When CaCoF6 (R-3) is calculated with r²SCAN+U+rVV10, the conventional cell volume (hexagonal axes, Z = 3) is 301.0 Å³. We ran MEAM (force field) on Cr3Si-type PtV3 and found that its unit cell volume (8 atoms) is 112.1 Å³. We ran r²SCAN+rVV10 on Rb2TlPt3Ir3B7N7Te12 (P3) and found that its unit cell volume (Z = 1) is 800.1 Å³. We ran SCAN+rVV10 on AlIn3Sb4 (#156) and found that its volume of the conventional unit cell (8 atoms) is 264.1 Å³ and its volume per atom is 33.01 Å³.